crystal & space group & theory & remark & formation enthalpy [eV atom⁻¹] \\
\hline
trigonal K2LaC6S2 & P-3m1, #164 & r2SCAN & - & -0.84 \\
monoclinic Sr3Si4P6 & P21/m, #11 & r2SCAN & - & -0.78 \\
orthorhombic Ti2MoSn & Ama2, #40 & r2SCAN+SOC & - & -0.27 \\
Zr5ZnSb3 & P63/mcm & r2SCAN & - & -0.81 \\
rhombohedral Pm3Sm5N8 & R-3m, #166 & r2SCAN & - & -1.72 \\
triclinic Ba4Ra2As3I3 & P-1, #2 & r2SCAN+SOC & doubtful: it includes the strain energy of another functional's geometry & -1.77 \\
cubic MnZr4S8 & F-43m, #216 & r2SCAN & - & -1.71 \\
tetragonal SrAg2Au2 & I4/mmm, #139 & HSE06 & doubtful: it includes the strain energy of another functional's geometry & -0.36 \\
orthorhombic Hf3Co6P5 & Pmmn, #59 & r2SCAN & - & -0.89 \\
rhombohedral CaGeIn4Se8 & R3m, #160 & PBEsol & - & -0.60 \\
Ca4CrN4 & P-1 & r2SCAN & - & -1.05 \\
monoclinic Li2BaIrBr8 & P2/m, #10 & r2SCAN+rVV10 & - & -1.26 \\
monoclinic Sr6SbP2I3 & C2/m, #12 & r2SCAN+rVV10 & - & -1.64 \\
tetragonal C7H8N2 & I-4, #82 & r2SCAN+rVV10 & - & -0.06 \\
orthorhombic BiNbO5 & Immm, #71 & r2SCAN+rVV10 & - & -1.73 \\
orthorhombic Sc3Mg2Co & Cmmm, #65 & r2SCAN & - & -0.02 \\
Zr4AgAu3 & P4mm & r2SCAN & - & -0.49 \\
Cu2ZrTeSeS & C2/m & r2SCAN & - & -0.81 \\
rhombohedral ScBN2 & R3m, #160 & LDA & doubtful: it includes the strain energy of another functional's geometry & -1.13 \\
hexagonal BaMoSe3 & P63/mmc, #194 & LAK & doubtful: it includes the strain energy of another functional's geometry & -1.17 \\
tetragonal Cu2SbSe4 & P-42m, #111 & r2SCAN & - & -0.15 \\
orthorhombic La2RuFeSi4 & Amm2, #38 & PET-OMat-S (machine-learned potential) & - & -0.72 \\
triclinic Fe4Al11 & P-1, #2 & r2SCAN & - & -0.21 \\
trigonal GaGeSb & P-3m1, #164 & r2SCAN+rVV10 & - & -0.05 \\